DFT results

crystal, symmetry, theory, stiffness matrix element C44 [GPa], stiffness matrix element C55 [GPa], stiffness matrix element C66 [GPa], stiffness matrix element C14 [GPa], stiffness matrix element C15 [GPa], stiffness matrix element C16 [GPa]
VIn₂MgO₆, "P1, triclinic", r²SCAN+U, 74.1, 65.4, 87.1, -6.0, 8.6, 5.6